DFT results

| Crystal | Space group | Method | Result |
|---|---|---|---|
| Ag2Nb4O11 | No. 35 | HSE06 | volume of the unit cell 445.7 Å³; number of atoms in the cell 34 |
| B2 RhAl | - | LAK | volume of the unit cell 27.19 Å³; number of atoms in the cell 2 |
| α-WP2 | - | PBE | volume of the unit cell (12 atoms) 178.2 Å³ |
| MgAlSc8Cd2Zn4 | P2/m | r2SCAN | volume of the unit cell 320.8 Å³; number of formula units Z 1 |